Simulation summary

Compound; Space group; System; Method; Remark; Result
BaCa2RhO5; Immm; -; r2SCAN, with PBEsol+U's ε∞; -; static dielectric constant κ 26.5
SrTa2O4; Pbcm; without spin polarization; DFT-r2SCAN; -; average volume per atom 13.3 Å³/atom
Sr2HfSnO6; C2/m; same cell size and shape as Sr2TiSnO6; r2SCAN+D3(BJ)-ATM; -; "softest optical mode frequency at q = 0 (negative if unstable) 82.84 cm-1; orientationally averaged electronic relative permittivity ε_r,∞ 3.902; n_∞ (orientational average) 1.975"
Ba3Te2O9; P63/mmc; -; DFT-HSE06; -; "optical dielectric constant 3.45; index of refraction (n) 1.86; double refraction 0.021; R (below E_g) 0.090; electronic polarizability volume 23.1 Å³ per formula unit"
BaCa2Bi2; P-3m1; conduction electrons; HSE06 + spin-orbit coupling; -; "maximum S²σ/τ at 300 K 13 ×10¹⁰ W/(m K² s); maximum S²σ/τ at 600 K 34 ×10¹⁰ W/(m K² s); maximum S²σ/τ at 900 K 53 ×10¹⁰ W/(m K² s)"
Li3P11; Cm; -; DFT-r2SCAN; -; "closest P–P contact distance 2.17 angstrom; shortest Li–P bond length 2.49 angstrom"
Ba2LuAlSe5; P-1; -; r2SCAN+rVV10; -; average volume per atom 28.7 Å³/atom
KInBr4; Pnna; -; r2SCAN+rVV10; -; "V_zz(K) -0.28 ×10²¹ V/m²; K-site field-gradient asymmetry parameter 0.75; K NQCC (absolute value) 0.411 MHz; frequency of the uppermost K NQR line 0.224 MHz; V_zz(In) -3.60 ×10²¹ V/m²; In-site field-gradient asymmetry parameter 0.39"
CaLa2In2; P4/mbm; -; DFT-r2SCAN; -; formation enthalpy -0.56 eV per atom
Hf4TiCN4; I4/m; C_i^{0} center, supercell of 30 atoms; r2SCAN+SOC; -; density of states within about 0.4 eV of the Fermi energy 0.314 states/eV per atom
TiNb4Rh5; P4/mmm; -; DFT-r2SCAN; -; ρλ product along the least favorable axis 10.4 ×10⁻¹⁶ Ω m²
Cr2Sn3Ge; Amm2; -; DFT-PBEsol; doubtful: it relaxed to a cell whose proportions differ from the given one's by over 8%; average volume per atom 17.1 Å³/atom
KNaRuF6; P-31c; -; DFT-r2SCAN; -; "Na NQCC (absolute value) 1.58 MHz; frequency of the uppermost Na NQR line 0.792 MHz; V_zz(Ru) 25.6 ×10²¹ V/m²; Ru-site field-gradient asymmetry parameter 0.06; Ru NQCC (absolute value) 284 MHz; frequency of the uppermost Ru NQR line 85.2 MHz"
BaPbSO6; P312; -; PET-MAD-S 1.6 (machine-learned potential); -; softest optical mode frequency at q = 0 (negative if unstable) 85.42 cm-1
TaRuB; Pmma; -; DFT-r2SCAN; -; "total DOS at the Fermi energy calculated with SOC 0.54 per eV per atom; cohesive energy per atom with spin-orbit coupling (SOC) 7.27 eV per atom"
Cd2Mg2HgZnS6; Cm; -; r2SCAN+D4; -; average volume per atom 23.3 Å³/atom
NaUO2Br2; Amm2; -; r2SCAN+U; -; "V_zz(Na) 0.45 ×10²¹ V/m²; Na-site field-gradient asymmetry parameter 0.78; Na NQCC (absolute value) 1.12 MHz; frequency of the uppermost Na NQR line 0.617 MHz"
Zr3CdC; Pm-3m; same cell size and shape as Zr3InC; HSE03; -; density of states within about 0.2 eV of the Fermi energy 0.449 states/eV per atom
rhombohedral Bi3Se4(0001) on top of orthorhombic YSi(001), coincidence cell 2; -; -; r2SCAN+rVV10; -; "work per unit area to separate the interface into two free surfaces 1.40 J/m^2; d_min (film–substrate) 2.33 angstrom; contact potential 1.37 eV"
BaFe(CO3)2; P-1; -; r2SCAN+U; -; "stiffness matrix element C11 169 GPa; stiffness matrix element C12 80.7 GPa; stiffness matrix element C13 55.1 GPa; stiffness matrix element C22 155 GPa; stiffness matrix element C23 45.9 GPa; stiffness matrix element C33 69.3 GPa"
La2TiNbN5; Cmc21; -; DFT-r2SCAN; -; "per-atom electron population of the occupied La(5d) states 1.4; occupied La 5d band centre relative to the VBM -2.51 eV; per-atom electron population of the occupied La(4f) states 0.2; occupied La 4f band centre relative to the VBM -1.56 eV; per-atom electron population of the occupied Ti(3d) states 2.3; occupied Ti 3d band centre relative to the VBM -2.52 eV"
CsNaTcF6; P-31c; -; DFT-r2SCAN; -; average volume per atom 20.2 Å³/atom
LaY2Co4Ga2; C2/m; -; DFT-r2SCAN; -; stiffness matrix element C46 9.4 GPa
CaMn3(CO3)4; R32; -; r2SCAN+U; -; "percent expansion of the a axis for 1% volume expansion 0.19; Δc/c (%) per 1% ΔV/V 0.61"
Mg3Si2; R-3c; -; DFT-r2SCAN; -; "theoretical density 2.18 g/cc; atomization energy per atom 2.97 eV per atom; Fermi-level density of states 0.091 per eV per atom"
ZnInAsTe; R3m; -; r2SCAN+rVV10; -; "maximum acousto-optic figure of merit M_2 for longitudinal waves 79.70 10⁻¹⁵ s³/kg; max. Brillouin FOM (n⁷p²/ρv) 2074.4 10⁻⁹ m² s/kg; pressure derivative of the average refractive index (dn/dP) -30.05 10⁻³ per GPa; maximum stress-optic constant C 21.03 per TPa"
HgZn3S4; Pmn21; hole-type charge carriers; HSE06 + spin-orbit coupling; -; "Seebeck coefficient α for a doping density of 1e+18/cm³ at 900 K 710 uV/K; Seebeck coefficient α for a doping density of 1e+19/cm³ at 900 K 512 uV/K; Seebeck coefficient α for a doping density of 1e+20/cm³ at 900 K 318 uV/K; Seebeck coefficient α for a doping density of 1e+21/cm³ at 900 K 147 uV/K"
monoclinic Ta2O5(100) on top of tetragonal CuInSe2(101); -; -; r2SCAN+rVV10; -; "work per unit area to separate the interface into two free surfaces 0.354 J/m^2; d_min (film–substrate) 2.26 angstrom; interface dipole Δ -0.212 eV"
K5LiPb3I12; P2/m; -; HSEsol; -; magnetic moment 0.00 μ_B/atom
BaCa2(CO3)2F2; Cmcm; H_i center, optimal growth conditions for forming the defect; r2SCAN with HSE06 band edges; -; defect formation enthalpy with the Fermi energy at midgap 1.98 eV
K2CrNp2S6; C2/m; -; r2SCAN+rVV10; -; "fully spin-polarised energy range at the top of the valence band 1.69 eV; opposite-spin CBM relative to the overall CBM 0.81 eV"
Al2Se2S; Cc; -; DFT-r2SCAN; -; "theoretical density 3.32 g/cc; formation energy with respect to competing phases 5 meV/atom; atomization energy per atom 4.12 eV per atom"